Crystal & Space group & System & Functional & Remark & Result \\
\hline
tetragonal spinel LiZnNbO$_{4}$ & - & - & PBEsol & - & calculated least direct gap 3.02 eV \\
4H-SiC & - & substitutional vanadium impurity at the silicon site next to a silicon vacancy & HSE06 & V_Si–v_Si(+1) can rearrange into a lower defect; V_Si–v_Si can rearrange into a lower defect; another spin is within 0.1 eV & net spin moment (charge +1) 0 μB \\
L12 VPd$_{3}$ & - & +1.6% biaxial strain parallel to (111) & optB88-vdW & not the ground state; doubtful & energy relative to the unstrained cell 7.715 meV/atom \\
Mg$_{3}$CoCl$_{8}$ & R$\bar{3}$m, No. 166 & at 600 kelvin & r2SCAN+U+rVV10 & - & lattice thermal conductivity 2.4 W/(m K); isotopically pure lattice thermal conductivity 2.5 W/(m K); lattice thermal conductivity in 100 nm grains 2.1 W/(m K); lattice thermal diffusivity 1.3 mm²/s; isochoric heat capacity 1.86 MJ/(m³ K); heat capacity weighted anharmonic linewidth percent of frequency 5.5 \\
Mn$_{2}$GaS$_{4}$ & Fd$\bar{3}$m, No. 227 & - & r2SCAN & - & reflectance (450 nm) 24 %; reflectance (550 nm) 18 %; reflectance (633 nm) 8 %; reflectance (650 nm) 16 % \\
BiCs2F6K & Fm-3m & mobile electrons & r2SCAN+SOC & The electrons are so heavy that they may hop rather than move in bands, which the calculation assumes & highest power factor over relaxation time (300 K) 11 ×10¹⁰ W/(m K² s); highest power factor over relaxation time (600 K) 14 ×10¹⁰ W/(m K² s); highest power factor over relaxation time (900 K) 12 ×10¹⁰ W/(m K² s) \\
Ta2NbSi3C6 & P3m1 & - & PBEsol & - & density of states within about 0.4 eV of the Fermi level 0.217 states/eV per atom \\
Mg$_{2}$SnSiN$_{4}$ & I$\bar{4}$2m, No. 121 & at 4.5 gigapascals & optB88-vdW & - & calculated band gap 1.6 eV \\